Simulation summary

Q: What does DFT (r2SCAN) give for Y2O3 (space group R-3c) (temperature: 300)?
A: The lattice thermal conductivity in its best direction at 300 K by the Boltzmann equation in r2SCAN is 13.73 W/(m K), the mean lattice thermal conductivity with one isotope of each element at 300 K by the Boltzmann equation in r2SCAN is 13.36 W/(m K), the share of the heat-carrying phonons' scattering that is by four-phonon collisions at 300 K by the Boltzmann equation in r2SCAN is 3.0 %, the free path beyond which half of the heat is carried at 300 K by the Boltzmann equation in r2SCAN is 92.2 nm, the lattice thermal conductivity along a at 300 K by the Boltzmann equation in r2SCAN is 13.73 W/(m K) and the lattice thermal conductivity along b at 300 K by the Boltzmann equation in r2SCAN is 13.73 W/(m K).
In experiments on Y2O3 (Ia-3), the thermal conductivity is 14 W/(m K) (293 K).

Task: estimate the r2SCAN+rVV10 result for Si2Te3 (silicon sesquitelluride) (space group C2/c, monoclinic).
Answer: lattice thermal conductivity in its best direction at 300 K by the Boltzmann equation in r2SCAN 6.48 W/(m K)

Q: What does DFT (r2SCAN) give for LaSc3Se6 (space group P21/m)?
A: The lattice thermal conductivity in its best direction at 300 K by the Boltzmann equation in r2SCAN is 2.99 W/(m K), the mean lattice thermal conductivity with one isotope of each element at 300 K by the Boltzmann equation in r2SCAN is 2.06 W/(m K), the share of the heat-carrying phonons' scattering that is by four-phonon collisions at 300 K by the Boltzmann equation in r2SCAN is 6.6 %, the free path beyond which half of the heat is carried at 300 K by the Boltzmann equation in r2SCAN is 13.9 nm, the lattice thermal conductivity along a at 300 K by the Boltzmann equation in r2SCAN is 1.24 W/(m K) and the lattice thermal conductivity along b at 300 K by the Boltzmann equation in r2SCAN is 2.99 W/(m K).

Task: estimate the r2SCAN+rVV10 result for Mg3Se2S (space group P-3m1) (temperature: 300).
Answer: lattice thermal conductivity in its best direction at 300 K by the Boltzmann equation in r2SCAN 5.44 W/(m K), mean lattice thermal conductivity with one isotope of each element at 300 K by the Boltzmann equation in r2SCAN 5.46 W/(m K), share of the heat-carrying phonons' scattering that is by four-phonon collisions at 300 K by the Boltzmann equation in r2SCAN 10.2 %, free path beyond which half of the heat is carried at 300 K by the Boltzmann equation in r2SCAN 20.7 nm, lattice thermal conductivity along a at 300 K by the Boltzmann equation in r2SCAN 5.44 W/(m K) and lattice thermal conductivity along b at 300 K by the Boltzmann equation in r2SCAN 5.44 W/(m K)